Simulation summary

r2SCAN gives CdTcO4Br in No. 12 a density ρ of 3.97 g/cm3. r2SCAN+rVV10 predicts that non-crystalline Bi0.5Ti0.5Ox (remark: a learned potential made the glass) has a density ρ of 6.71 g/cm3. r2SCAN predicts that a-Fe0.83B0.1Ni0.07 (remark: a learned potential made the glass) has a density ρ of 7.571 g/cm3, a mean coordination number of 12.42, an average bond length of 2.528 angstrom and an energy of formation ΔEf of 0.081 eV/atom. r2SCAN gives SeO2 in No. 92 a density ρ of 4.18 g/cm3. As measured, SeO2 (downeyite, P42/mbc) has a density of 4.161 g/cm³ (X-ray). r2SCAN gives LaCu6Si2 in No. 123 a density ρ of 7.28 g/cm3, an E_compound − E_competing phases of 47 meV per atom, an E_coh of 4.37 eV/atom and a density of states at the Fermi energy of 0.37 per eV per atom. r2SCAN predicts that Y2ScZrO5N in No. 1 has a density ρ of 5.12 g/cm3, an E_compound − E_competing phases of 85 meV per atom and an E_coh of 7.13 eV/atom. r2SCAN+rVV10 gives non-crystalline Hf0.86La0.14Ox (remark: a learned potential made the glass) a density ρ of 8.985 g/cm3, an elastic modulus of 141 GPa, a cation coordination number (mean) of 6.53, an average bond length of 2.167 angstrom and an energy of formation ΔEf of -3.76 eV/atom. r2SCAN+D4 gives BN in F-43m a density ρ of 3.52 g/cm3 and an E_compound − E_competing phases of 29 meV per atom. When it is measured, the density is 3.5 g/cm³ (cubic (zincblende), X-ray lattice constant). r2SCAN gives a-Cu0.61Si0.39 (remark: a learned potential made the glass; some cells are partly ordered) a density ρ of 6.29 g/cm3. r2SCAN+rVV10 predicts that non-crystalline aluminum silicon lanthanum oxynitride (Al0.61Si0.21La0.18O0.803N0.535) (remark: a learned potential made the glass) has a density ρ of 3.87 g/cm3. r2SCAN gives BaThRe4Si4C2 in P4/mmm a density ρ of 10.67 g/cm3, an E_coh of 6.30 eV/atom and a density of states at the Fermi energy of 0.515 per eV per atom. r2SCAN gives Co6Sn2B in Fm-3m a density ρ of 9.38 g/cm3, an E_compound − E_competing phases of 153 meV per atom, an E_coh of 4.47 eV/atom and a density of states at the Fermi energy of 0.61 per eV per atom. PBEsol predicts that Nb2ZnN in No. 194 has a density ρ of 7.91 g/cm3, an E_compound − E_competing phases of 176 meV per atom and a density of states at the Fermi energy of 0.53 per eV per atom. r2SCAN predicts that V2H in No. 136 has a density ρ of 5.93 g/cm3, an E_compound − E_competing phases of 66 meV per atom, an E_coh of 4.02 eV/atom and a density of states at the Fermi energy of 0.63 per eV per atom. r2SCAN+rVV10 predicts that non-crystalline Hf0.78Ba0.11Si0.11Ox (remark: a learned potential made the glass) has a density ρ of 7.996 g/cm3, an elastic modulus of 116.251 GPa, a cation coordination number (mean) of 6.293, an average bond length of 2.189 angstrom and an energy of formation ΔEf of -3.609 eV/atom. r2SCAN predicts that MnInSi in No. 129 has a density ρ of 6.39 g/cm3, an E_compound − E_competing phases of 166 meV per atom, an E_coh of 3.49 eV/atom and a density of states at the Fermi energy of 0.44 per eV per atom. r2SCAN predicts that Ba2Zn2BrF7 in No. 11 has a density ρ of 5.26 g/cm3, an E_compound − E_competing phases of 11 meV per atom and an E_coh of 4.42 eV/atom. r2SCAN predicts that MnGa2 in P4/mmm has a density ρ of 6.71 g/cm3, an E_compound − E_competing phases of 25 meV per atom, an E_coh of 3.13 eV/atom and a density of states at the Fermi energy of 0.38 per eV per atom. r2SCAN+rVV10 gives Tl2ScSbSe4 in R-3m a density ρ of 6.83 g/cm3, an E_compound − E_competing phases of 15 meV per atom and an E_coh of 3.71 eV/atom. r2SCAN+rVV10 predicts that non-crystalline indium tin gallium oxide (Sn/(In+Sn+Ga) = 0.2, Ga/(In+Sn+Ga) = 0.17) (remark: a learned potential made the glass) has a density ρ of 6.677 g/cm3, an elastic modulus of 118.917 GPa, a cation coordination number (mean) of 5.600, an average bond length of 2.111 angstrom and an energy of formation ΔEf of -1.818 eV/atom. r2SCAN+rVV10 gives Ni5SbTe2 in I4/mmm a density ρ of 8.24 g/cm3, an E_compound − E_competing phases of -14 meV per atom, an E_coh of 4.24 eV/atom and a density of states at the Fermi energy of 0.63 per eV per atom. r2SCAN gives Zr3BN5 in No. 47 a density ρ of 4.55 g/cm3, an E_compound − E_competing phases of 220 meV per atom and an E_coh of 6.74 eV/atom. r2SCAN+rVV10 gives Co3In2P4 in No. 139 a density ρ of 6.81 g/cm3, an E_compound − E_competing phases of 342 meV per atom, an E_coh of 3.92 eV/atom and a density of states at the Fermi energy of 0.43 per eV per atom. r2SCAN+rVV10 predicts that non-crystalline silicon magnesium oxynitride (Si0.69Mg0.31O0.676N0.676) (remark: a learned potential made the glass) has a density ρ of 2.840 g/cm3, an elastic modulus of 154.168 GPa, a cation coordination number (mean) of 4.247, an average bond length of 1.834 angstrom and an energy of formation ΔEf of -1.995 eV/atom.